Calculated properties

We ran DFT-r2SCAN on VFeRu2 (Fm-3m, No. 225) and found that its average net Bader charge per V atom is 1.18 e, its average net Bader charge per Fe atom is 0.51 e and its average net Bader charge per Ru atom is -0.85 e.

When Y6GaSe3S2 (C2/m) is calculated with DFT-r2SCAN, the average net Bader charge per Y atom is 1.72 e, the average net Bader charge per Ga atom is -2.28 e, the average net Bader charge per Se atom is -1.56 e and the average net Bader charge per S atom is -1.68 e.

We ran DFT-r2SCAN on MgTiTeO6 (P-31c, No. 163) and found that its average net Bader charge per Mg atom is 1.79 e, its average net Bader charge per Ti atom is 2.36 e, its average net Bader charge per Te atom is 3.45 e and its average net Bader charge per O atom is -1.27 e.

When RbGd2CuSe4 (Cmcm, No. 63) is calculated with r²SCAN+rVV10, the average net Bader charge per Rb atom is 0.80 e, the average net Bader charge per Gd atom is 1.85 e, the average net Bader charge per Cu atom is 0.34 e and the average net Bader charge per Se atom is -1.21 e.

When Fe4Rh2Pd2Pt (C2/m, No. 12) is calculated with DFT-r2SCAN, the average net Bader charge per Fe atom is 0.60 e, the average net Bader charge per Rh atom is -0.50 e, the average net Bader charge per Pd atom is -0.32 e and the average net Bader charge per Pt atom is -0.75 e.

When Cs2Ag2NpSe4 (C2/m, No. 12) is calculated with r²SCAN+rVV10, the average net Bader charge per Cs atom is 0.77 e, the average net Bader charge per Ag atom is 0.23 e, the average net Bader charge per Np atom is 1.90 e and the average net Bader charge per Se atom is -0.98 e.

We ran DFT-r2SCAN on MgMnSnS4 (Imma, No. 74) and found that its average net Bader charge per Mg atom is 1.68 e, its average net Bader charge per Mn atom is 1.31 e, its average net Bader charge per Sn atom is 1.72 e and its average net Bader charge per S atom is -1.18 e.

We ran r²SCAN+rVV10 on Am(H2SO4)2(HSO4)2 (P-1, No. 2) and found that its average net Bader charge per Am atom is 1.72 e, its average net Bader charge per H atom is 0.67 e, its average net Bader charge per S atom is 4.06 e and its average net Bader charge per O atom is -1.38 e.

When VRu3Si2 (P4/mmm, No. 123) is calculated with DFT-r2SCAN, the average net Bader charge per V atom is 1.11 e, the average net Bader charge per Ru atom is -0.87 e and the average net Bader charge per Si atom is 0.76 e.

When SrMg3Pt2 (C2/m, No. 12) is calculated with DFT-r2SCAN, the average net Bader charge per Sr atom is 1.38 e, the average net Bader charge per Mg atom is 1.47 e and the average net Bader charge per Pt atom is -2.89 e.

When RbAgMoCl6 (P312, No. 149) is calculated with r²SCAN+U+rVV10, the average net Bader charge per Rb atom is 0.89 e, the average net Bader charge per Ag atom is 0.67 e, the average net Bader charge per Mo atom is 2.00 e and the average net Bader charge per Cl atom is -0.59 e.

When YRuSn (P-62m) is calculated with DFT-r2SCAN, the average net Bader charge per Y atom is 1.62 e, the average net Bader charge per Ru atom is -1.41 e and the average net Bader charge per Sn atom is -0.21 e.

We ran DFT-r2SCAN on Ca2MgPd3 (R-3m) and found that its average net Bader charge per Ca atom is 1.32 e, its average net Bader charge per Mg atom is 1.45 e and its average net Bader charge per Pd atom is -1.36 e.

When V8Cr2Mn (C2/m) is calculated with DFT-r2SCAN, the average net Bader charge per V atom is 0.27 e, the average net Bader charge per Cr atom is -0.61 e and the average net Bader charge per Mn atom is -0.95 e.

When LaInGe (Cmcm) is calculated with DFT-r2SCAN, the average net Bader charge per La atom is 1.39 e, the average net Bader charge per In atom is -0.22 e and the average net Bader charge per Ge atom is -1.17 e.

When Sc3WRu4 (R-3m, No. 166) is calculated with DFT-r2SCAN, the average net Bader charge per Sc atom is 1.51 e, the average net Bader charge per W atom is 0.59 e and the average net Bader charge per Ru atom is -1.28 e.

We ran r²SCAN+rVV10 on K3BiS3 (P213, No. 198) and found that its average net Bader charge per K atom is 0.81 e, its average net Bader charge per Bi atom is 1.07 e and its average net Bader charge per S atom is -1.16 e.

We ran DFT-r2SCAN on Hf7B6C3 (Cmmm, No. 65) and found that its average net Bader charge per Hf atom is 1.80 e, its average net Bader charge per B atom is -1.02 e and its average net Bader charge per C atom is -2.17 e.

We ran DFT-r2SCAN on Ca2Ir3CuSi4 (P-4m2) and found that its average net Bader charge per Ca atom is 1.42 e, its average net Bader charge per Ir atom is -2.12 e, its average net Bader charge per Cu atom is -0.11 e and its average net Bader charge per Si atom is 0.91 e.

When La8CoNi2Ru (P2/m) is calculated with DFT-r2SCAN, the average net Bader charge per La atom is 0.91 e, the average net Bader charge per Co atom is -1.76 e, the average net Bader charge per Ni atom is -1.74 e and the average net Bader charge per Ru atom is -2.05 e.

When Sc3GaN (Pm-3m) is calculated with DFT-r2SCAN, the average net Bader charge per Sc atom is 1.48 e, the average net Bader charge per Ga atom is -2.36 e and the average net Bader charge per N atom is -2.08 e.

When BaFe2(PO4)2 (P1, No. 1) is calculated with r²SCAN+U, the average net Bader charge per Ba atom is 1.71 e, the average net Bader charge per Fe atom is 1.51 e, the average net Bader charge per P atom is 3.86 e and the average net Bader charge per O atom is -1.56 e.

We ran DFT-r2SCAN on LaHf2F11 (Ibam, No. 72) and found that its average net Bader charge per La atom is 2.45 e, its average net Bader charge per Hf atom is 2.95 e and its average net Bader charge per F atom is -0.76 e.

When Na4Al3Si3O12I (P-43n) is calculated with DFT-r2SCAN, the average net Bader charge per Na atom is 0.89 e, the average net Bader charge per Al atom is 2.58 e, the average net Bader charge per Si atom is 3.34 e, the average net Bader charge per O atom is -1.71 e and the average net Bader charge per I atom is -0.84 e.